r²SCAN with HSE06 band edges run on orthorhombic Al4CO4 in Cmc2_1, V_Al defect, site 8b at 0.23 0.34 0.79 (remark: further charges may be stable) finished: (−/2−) defect level above the top of the valence band = 2.35 eV, (−/2−) defect level below the bottom of the conduction band = 2.83 eV
HSE06 run on alpha-quartz SiO2, Zr_Si-Cu_i complex finished: (2+/+) defect level above the top of the valence band = 1.48 eV, (2+/+) defect level below the bottom of the conduction band = 6.31 eV